Q: What does r²SCAN give for Ni2Sc6N (No. 14)?
A: The spread of the superconducting gap over the Fermi surface in r2SCAN is 42 %, the coherence length without defects in r2SCAN is 14 nm, the London penetration depth without defects in r2SCAN is 139 nm, the product of λ and the phonons' mean square energy is 323 meV² and the logarithmic mean energy of the phonons that couple in r2SCAN is 14.6 meV.